* tetragonal OsCs₂O₂Cl₄ in I4/mmm: r2SCAN+rVV10 theoretical density 4.24 g/cm^3, formation energy ΔEcp relative to the most competing phases 3 meV atom⁻¹, cohesive energy 3.92 eV atom⁻¹
* orthorhombic ZnBa₂Se₃ in Pnma: r2SCAN+rVV10 theoretical density 5.40 g/cm^3, formation energy ΔEcp relative to the most competing phases -16 meV atom⁻¹, cohesive energy 4.26 eV atom⁻¹
* β-CoCsO₂: r2SCAN+U theoretical density 4.81 g/cm^3, formation energy ΔEcp relative to the most competing phases -34 meV atom⁻¹
* rhombohedral sodium metatantalate (NaTaO₃) in R3m: DFT-r2SCAN theoretical density 6.81 g/cm^3, formation energy ΔEcp relative to the most competing phases 15 meV atom⁻¹; vs expt.: NaTaO3 (Pnma): density = 7.127 g/cm³ (single crystal)
* tetragonal NiCs₃Cl₅ in I4/mcm: r2SCAN+U theoretical density 3.36 g/cm^3
* hexagonal BeSc₂BS in P6̄m2: DFT-r2SCAN theoretical density 3.33 g/cm^3, formation energy ΔEcp relative to the most competing phases 62 meV atom⁻¹, cohesive energy 5.33 eV atom⁻¹, total DOS at the Fermi energy 0.46 per eV per atom
* La2Rh3Si in R-3m, no spin: DFT-r2SCAN theoretical density 9.18 g/cm^3, cohesive energy 5.73 eV atom⁻¹, total DOS at the Fermi energy 0.457 per eV per atom
* orthorhombic silicon(IV) oxide (SiO₂) in Pmn2₁: r2SCAN+rVV10 theoretical density 2.24 g/cm^3, formation energy ΔEcp relative to the most competing phases 27 meV atom⁻¹, cohesive energy 6.53 eV atom⁻¹; vs expt.: SiO2 (amorphous, fused quartz fiber): density = 2.2 g/cm³; SiO2 (α-quartz, P3221): cohesive energy = 1859 kJ/mol (298 K, enthalpy of atomisation from thermochemical data)
* orthorhombic ReSrO₄Cl in Pmn2₁: DFT-r2SCAN theoretical density 5.30 g/cm^3, cohesive energy 5.48 eV atom⁻¹
* hexagonal Os₃TiSiB in P6̄2m: DFT-r2SCAN theoretical density 14.53 g/cm^3, formation energy ΔEcp relative to the most competing phases 74 meV atom⁻¹, cohesive energy 7.15 eV atom⁻¹, total DOS at the Fermi energy 0.38 per eV per atom
* WTeBr4 in I4: r2SCAN+D4 theoretical density 5.14 g/cm^3, formation energy ΔEcp relative to the most competing phases 63 meV atom⁻¹
* orthorhombic nitryl chloride (NO₂Cl) in Cmc2₁: r2SCAN+D4 theoretical density 1.90 g/cm^3, formation energy ΔEcp relative to the most competing phases 31 meV atom⁻¹